First-principles data

tetragonal Li15Ca5LaF28 (P4mm, No. 99) was studied in r2SCAN, where its cell volume V (Z = 1) equals 507.1 Å³ and its volume per atom equals 10.35 Å³.
LaPtIn4 (Cmcm) was studied in r2SCAN, where its cell volume V (Z = 4) equals 579.1 Å³.
Within r2SCAN, monoclinic Ca2YRuO6 (P21, No. 4) is found to have a cell volume V (20 atoms) of 252.6 Å³.
Ce2MgSn4Bi (I4/mmm) was studied in r2SCAN, where its cell volume V equals 430.7 Å³ and its number of atoms in the cell equals 16.
Within HSE06, monoclinic K3Ba6SbP2O3 (C2/m, No. 12) is found to have a cell volume V (Z = 2) of 869.9 Å³.
monoclinic TiTa2C3 (C2/m, No. 12) was studied in r2SCAN+SOC, where its cell volume V (Z = 2) equals 129.5 Å³.
trigonal Ti2NbCN2 (P3m1, No. 156) was studied in PET-OMAD-S (machine-learned potential), where its cell volume V (6 atoms) equals 59.44 Å³.
monoclinic ZrS2 (C2/m, No. 12) was studied in LDA, where its cell volume V equals 382.5 Å³ and its number of atoms in the cell equals 18.
tetragonal LaAgCu2F8 (I-4, No. 82) was studied in r2SCAN, where its cell volume V equals 329.8 Å³ and its number of atoms in the cell equals 24.
Within PBE, hexagonal HgMg2S3 (P63mc, No. 186) is found to have a cell volume V (12 atoms) of 291.9 Å³ and a volume per atom of 24.32 Å³.
Within PBEsol, hexagonal TaMo2N3 (P-6m2, No. 187) is found to have a cell volume V of 120.7 Å³, a number of atoms in the cell of 12 and a volume per atom of 10.06 Å³.
Within r2SCAN, rhombohedral WIr3Si4 (R3, No. 146) is found to have a cell volume V (hexagonal axes) of 339.8 Å³, a number of formula units Z of 3 and a volume per atom of 14.16 Å³.
Within rSCAN, Si5C3 (P-43m) is found to have a cell volume V of 100.1 Å³ and a number of atoms in the cell of 8.
KYNiO3 (Imm2) was studied in PBEsol, where its cell volume V equals 152.0 Å³, its number of atoms in the cell equals 12 and its volume per atom equals 12.67 Å³.
Within PBEsol+U, CaHfO3 (R-3) is found to have a cell volume V (hexagonal axes, 30 atoms) of 399.3 Å³.
κ-Al2O3 was studied in rigid-ion Morse (force field), where its cell volume V equals 347.0 Å³ and its number of formula units Z equals 8.